Computed values

According to r2SCAN+rVV10 with HSE06 band edges, rhombohedral RbSmO$_2$(10-14) with an α-Al(110) overlayer, lattice match 3 (remark: this method failed a lab check: a barrier's change between two metals on one substrate; 4f levels left out) has a Schottky barrier Φ$_n$ of 0.972 eV and a Schottky barrier Φ$_p$ of 3.91 eV.
According to r2SCAN+rVV10 with HSE06 band edges, monoclinic neodymium disulfide (100) with a C15 MgCu$_2$(100) overlayer (remark: this method failed a lab check: a barrier's change between two metals on one substrate; 4f levels left out) has a Schottky barrier Φ$_n$ of -0.402 eV and a Schottky barrier Φ$_p$ of 1.42 eV.
According to r2SCAN+rVV10 with HSE06 band edges, the lead(001)/Ti-terminated lead titanate (100) interface has a Schottky barrier Φ$_n$ of 1.00 eV.
At the r2SCAN with HSE06 band edges level, a TiPt$_3$/diamond(100) stack (remark: this method failed its lab check) shows a Schottky barrier Φ$_n$ of 4.18 eV and a Schottky barrier Φ$_p$ of 1.12 eV.
At the r2SCAN+rVV10 with HSE06 band edges level, cubic ruthenium monosilicide (110) with a hexagonal palladium monotelluride (10-10) overlayer (remark: this method failed a lab check: a barrier's change between two metals on one substrate) shows a Schottky barrier Φ$_n$ of 0.424 eV and a Schottky barrier Φ$_p$ of 0.272 eV.
According to r2SCAN+rVV10 with HSE06 band edges, orthorhombic LaAsTe(001) with a tetragonal zirconium trialuminide (001) overlayer (remark: this method failed a lab check: a barrier's change between two metals on one substrate) has a Schottky barrier Φ$_n$ of 0.08 eV.
According to r2SCAN with HSE06 band edges, Er5Si3 on InAlAs2(110) (remark: this method failed its lab check; 4f levels left out) has a Schottky barrier Φ$_n$ of 0.03 eV and a Schottky barrier Φ$_p$ of 1.33 eV.
According to r2SCAN with HSE06 band edges, Pt2Sn3 on ZnO(000-1) (remark: this method failed its lab check) has a Schottky barrier Φ$_n$ of 0.54 eV and a Schottky barrier Φ$_p$ of 1.96 eV.